half-Heusler MgNiSb(100) surface, NSP calculation
functional: r²SCAN
specific surface energy: 1.26 J/m2